tetragonal HfRuTi₂O₈ in P422, tetragonal / DFT-PBE / unit cell volume: 120.8 Å³ / number of formula units Z: 1
rhombohedral Cu₂HgO₃ in R3̄m, rhombohedral / DFT-r2SCAN / cell volume (hexagonal axes, Z = 3): 207.0 Å³